First-principles data

La5Ta2O12 (space group C2/m) by r2SCAN -> convex hull distance ΔE_hull 38 meV/atom, cohesive energy (E_coh) 7.23 eV per atom, crystal density 6.98 g cm⁻³, SOC-corrected formation energy -3.562 eV per atom
KCd₂AcF₈ (space group I4̄m2) by r2SCAN -> density-of-states mass of conduction electrons 0.53 m₀, N_C (300 K) 9.6e+18 cm^-3, energy separation between the two lowest conduction bands 3.10 eV, valence-band hole effective mass 5.1 m₀, m_dh* 13 m₀, valence band effective density of states N_v at 300 K 1.1e+21 cm^-3
La₂Ga₃Si₂ (space group C2/m) by r2SCAN -> resistivity–mean free path product along the worst axis 21.9 ×10⁻¹⁶ Ω m²
Cs₄RbI₅ (space group I4/mmm) by r2SCAN+rVV10 -> mean Bader basin volume V_Bader of Cs 42.0 Å^3, mean Bader basin volume V_Bader of Rb 32.8 Å^3, mean Bader basin volume V_Bader of I 64.5 Å^3
Rb₄La₃UTe₈ (space group R3̄m) by r2SCAN+rVV10 -> convex hull distance ΔE_hull 0.0 meV/atom, cohesive energy (E_coh) 4.25 eV per atom, crystal density 5.22 g cm⁻³, SOC-corrected formation energy -1.604 eV per atom
Ga(IO3)3 (space group P63) by r2SCAN -> principal component of the electric field gradient at the gallium site 0.142 ×10²¹ V/m², EFG asymmetry parameter η at the Ga site 0.00, Ga quadrupolar coupling constant C_Q (absolute value) 0.587 MHz, max. NQR freq. (Ga) 0.293 MHz, principal component of the electric field gradient at the iodine site -55.9 ×10²¹ V/m², EFG asymmetry parameter η at the I site 0.25
Ag₂TcBr₆ (space group R3̄) by r2SCAN+rVV10 -> in-plane (ab) hole effective mass 3.4 m₀, m*_h,∥c 7.9 m₀
Sr₂TiRuO₆ (space group P4/mmm) by r2SCAN -> E_form -2.75 eV per atom
NbWCN (space group Pmn21) by OFR2 (remark: doubtful: it includes the strain energy of another functional's geometry) -> E_form -0.75 eV per atom
La4Zr3O12 (space group P1), Zr vacancy, site 1a at 0.84 0.7 0.46, in the growth that favours it most by r2SCAN with HSE06 band edges -> energy of formation for net charge +4 with the electron chemical potential at the VBM 0.42 eV, energy of formation for net charge +1 with the electron chemical potential at the VBM 3.27 eV, energy of formation for net charge 0 with the electron chemical potential at the VBM 4.75 eV, energy of formation for net charge -1 with the electron chemical potential at the VBM 6.25 eV, energy of formation for net charge -4 with the electron chemical potential at the VBM 12.16 eV
Ca₄GeN₄ (space group P2₁/c), Znᵢ defect by the study of a defect (r2SCAN, against HSE06's band edges) -> defect formation energy at mid-gap under the most favorable growth conditions 2.08 eV, interstitial E_f at E_F = E_g/2 (elemental chemical potential) 1.78 eV
Lu₂UTiO₈ (space group I4̄) by HSE06 -> theoretical direct band gap 3.85 eV, crystal density 8.86 g cm⁻³, decomposition energy ΔE_d (compound minus competing phases) 37 meV/atom